With r²SCAN, we obtain for CSi11 in Pmm2 a cell volume of 218.7 Å³, a number of formula units Z of 1 and a volume per atom of 18.22 Å³.
Calculations on SnAuSc in P63/mmc with r²SCAN yield a cell volume of 124.6 Å³, a number of formula units Z of 2 and a volume per atom of 20.76 Å³.
Calculations on Al2GeS in I-42d with GGA-PBEsol yield a cell volume of 348.8 Å³ and a number of formula units Z of 4.
With r²SCAN, we obtain for Zr3HfN in Pm-3m a cell volume (Z = 1) of 94.15 Å³ and a volume per atom of 18.83 Å³.
With GGA-PBEsol, we obtain for Al2GaIn5N2P6 in Cm a cell volume of 666.6 Å³ and a number of formula units Z of 2.
Calculations on Y2O2S (yttrium oxide sulfide) in P63/mmc with rev-vdW-DF2 yield a cell volume (Z = 2) of 164.3 Å³.
With r2SCAN+D3(BJ), we obtain for Mo3WS4Te4 in P-6m2 a cell volume of 255.7 Å³ and a number of formula units Z of 1.
With AM05, we obtain for MnSnF6 in Fm-3m (remark: not the ground state) a cell volume (32 atoms) of 547.3 Å³.
With r²SCAN, we obtain for TaHfAlSr3O9 in P3c1 a cell volume (30 atoms) of 374.1 Å³.
Calculations on Li3SbSSe3 in R3m with HSE yield a cell volume (hexagonal axes) of 755.3 Å³ and a number of formula units Z of 3.
With r²SCAN, we obtain for AlRu2Mn in R-3m a cell volume (hexagonal axes, 12 atoms) of 157.7 Å³.
With rev-vdW-DF2, we obtain for TaGeAs in P3212 a cell volume (9 atoms) of 151.9 Å³.
Calculations on TiWTaC in P-6m2 with GGA-PBEsol yield a cell volume (8 atoms) of 110.8 Å³.
Calculations on ScPO3 in R3m with WC yield a cell volume (hexagonal axes, Z = 3) of 211.0 Å³.
With r²SCAN, we obtain for Ga4GeSiTe2 in I-4 a cell volume of 418.6 Å³, a number of atoms in the cell of 16 and a volume per atom of 26.16 Å³.
Calculations on ZnSnN2 (zinc tin nitride) in R-3m with PET-OMAD-S+D3(BJ) (machine-learned potential) yield a cell volume (hexagonal axes, Z = 3) of 130.2 Å³.
With r²SCAN, we obtain for ordered Cs0.5Na0.5Hg2 in P6/mmm a cell volume of 196.4 Å³ and a number of atoms in the cell of 6.
Calculations on Sc2La2SrO7 in P42/mnm with HSE yield a cell volume (48 atoms) of 680.6 Å³.
With PET-OMat-S (machine-learned potential), we obtain for Ga3NAs2 in P3m1 a cell volume (Z = 2) of 234.8 Å³.
Calculations on Fe3LaCaO7 in Cmm2 with PBE+U yield a cell volume (48 atoms) of 702.7 Å³.
With GGA-PBE, we obtain for NbTiSi2 in Immm a cell volume (Z = 2) of 122.3 Å³.
With r2SCAN+rVV10, we obtain for Hg2O (mercurous oxide) in P3121 a cell volume of 168.2 Å³ and a number of atoms in the cell of 9.
Calculations on Ga2MoAs4 in I-4 with r²SCAN yield a cell volume of 337.4 Å³ and a number of formula units Z of 2.
Calculations on TiSiO4 (titanium orthosilicate) in P-3m1 with r²SCAN yield a cell volume of 242.0 Å³, a number of atoms in the cell of 12 and a volume per atom of 20.17 Å³.
Calculations on Fr2NaBiH2F4 in I4/mmm with HSE yield a cell volume of 409.4 Å³ and a number of formula units Z of 2.
With PET-MAD-S 1.6 (machine-learned potential), we obtain for Be7MgC4 in P-43m a cell volume of 90.59 Å³, a number of atoms in the cell of 12 and a volume per atom of 7.550 Å³.
Calculations on InC in P63mc with r²SCAN yield a cell volume (Z = 2) of 67.71 Å³.
Calculations on Sn3La2 in P-1 with r²SCAN yield a cell volume (20 atoms) of 605.0 Å³.
Calculations on BeSr2P2 in Ibam with LAK yield a cell volume of 471.2 Å³ and a number of atoms in the cell of 20.
Calculations on Ge4Sn4S2Te5Se in P2/m with r²SCAN yield a cell volume of 428.4 Å³ and a number of formula units Z of 1.
With r²SCAN, we obtain for GeSiC2 in R3m a cell volume (hexagonal axes) of 134.3 Å³ and a number of formula units Z of 3.
With PBE+U, we obtain for FeVMg2O5 in C2 a cell volume (Z = 4) of 392.8 Å³.